Calculated properties

Within DFT (PBEsol), Y4Mg4Co7Ir in Cmm2 (remark: the magnetic order is undecided) is found to have a net moment per formula unit of 8.30 μB.
Within r2SCANh, Zn4ZrTi5O16 in Cm is found to have a magnetic moment of 0.00 μB/formula unit.
CrCu3Te3Se in No. 160 was studied in HSE06 hybrid DFT (remark: another spin order may be lower), where its magnetic moment equals 1.04 μB per formula unit.
Nb2FeIr2CoAl2 in No. 115 was studied in r2SCAN meta-GGA (remark: another spin order may be lower), where its total magnetic moment per formula unit equals 2.98 μB.
Within r2SCANh, Cs8Sn7PoI8O48 in No. 5 is found to have a net magnetisation per formula unit of 0.00 μ_B.
Within LDA+SOC, MoSnO2 in No. 12 is found to have a magnetic moment per formula unit of 0.00 μB.
Ti4VB4C3 in No. 164 was studied in r2SCAN meta-GGA, where its net magnetisation per formula unit equals 0.00 μ_B.
rhombohedral perovskite KNbO3 was studied in DFT (PBE), where its magnetic moment per formula unit equals 0.00 μB.
YAgSn2 in No. 140 was studied in r2SCAN meta-GGA, where its net magnetic moment equals 0.00 μB/formula unit.
spinel CdCr2S4 in No. 227 was studied in optB88-vdW, where its total magnetic moment per formula unit equals 6.00 μB.
Mg3Hg12TiS16 in No. 217 was studied in r2SCAN+rVV10 (remark: the magnetic order is undecided), where its total spin moment equals 1.68 μB per formula unit.
RhCoRu2Ni2 in No. 8 was studied in HSE06 hybrid DFT (remark: another spin order may be lower), where its magnetic moment per formula unit equals 6.42 μB.
Within DFT (PBEsol), HgMnSeTe in No. 115 (remark: not the ground state) is found to have a net magnetic moment of 4.94 μB per formula unit.
Within r2SCAN meta-GGA, Sr2MgSbO6 in No. 225 (remark: the magnetic order is undecided) is found to have a magnetic moment of 1.0 μB/formula unit.
Within r2SCAN meta-GGA, Pr2Si in No. 166 (remark: 4f moments left out) is found to have a net magnetisation per formula unit of 1.6 μ_B.
Ni2RuRe3O11F in No. 2 was studied in r2SCAN meta-GGA, where its total magnetic moment equals 0.00 μB per formula unit.
Within HSE06 hybrid DFT, NaCu3TiSe4 in No. 113 is found to have a magnetic moment per formula unit of 0.00 μB.
Within HSE06 hybrid DFT, TiNbCd8 in No. 83 (remark: another spin order may be lower) is found to have a total magnetic moment per formula unit of 4.58 μB.
Ba2FeTeO6 in No. 139 was studied in r2SCAN+U, where its net magnetisation per formula unit equals 0.00 μ_B.
Fe2HfF8 in No. 121 was studied in PBEsol+U (remark: other calculations of this phase find no net moment), where its total magnetic moment equals 8.00 μB/formula unit.
Sc10Sn3Bi3 in P-62m was studied in r2SCAN meta-GGA, where its net magnetic moment equals 4.01 μB per formula unit.
Within r2SCAN+rVV10, TcSI in No. 119 is found to have a magnetic moment of 0.00 μB/formula unit.
Within r2SCAN meta-GGA, Mg2ZnN2 in No. 164 is found to have a net magnetisation per formula unit of 0.00 μ_B.
Within r2SCAN meta-GGA, Hf4V2In5 in No. 10 is found to have a net magnetisation per formula unit of 0.00 μ_B.